Simulation summary

LiAgIrF6 (No. 15), Mössbauer signal from 193Ir nuclei by r2SCAN meta-GGA => isomer shift against Ir metal (Ir) -1.84 mm/s
Mg2IrZn (No. 59), Mössbauer signal from 193Ir nuclei by r2SCAN meta-GGA => isomer shift against Ir metal (Ir) 0.54 mm/s
Ir6Ga3Sn2B2 (No. 189), Mössbauer signal from 193Ir nuclei by r2SCAN meta-GGA => isomer shift against Ir metal (Ir) -0.30 mm/s
Sc5Ni2Ir (No. 140), Mössbauer signal from 193Ir nuclei by r2SCAN meta-GGA => isomer shift against Ir metal (Ir) 2.55 mm/s
MgIrGe (P-62m), 193Ir Mössbauer spectrum by r2SCAN meta-GGA => isomer shift against Ir metal (Ir) -0.14 mm/s
Sc12IrIn3 (No. 123), Mössbauer signal from 193Ir nuclei by r2SCAN meta-GGA => isomer shift against Ir metal (Ir) 1.43 mm/s
LaIrCuSi2 (No. 119), Mössbauer signal from 193Ir nuclei by r2SCAN meta-GGA => isomer shift against Ir metal (Ir) 0.41 mm/s
LaHfIr2Al (No. 119), Mössbauer signal from 193Ir nuclei by r2SCAN meta-GGA => isomer shift against Ir metal (Ir) 2.08 mm/s
Y2NiIrAl4 (No. 38), Mössbauer signal from 193Ir nuclei by r2SCAN meta-GGA => isomer shift against Ir metal (Ir) 1.16 mm/s
Ni2RhIr (No. 119), Mössbauer signal from 193Ir nuclei by r2SCAN meta-GGA => isomer shift against Ir metal (Ir) 0.85 mm/s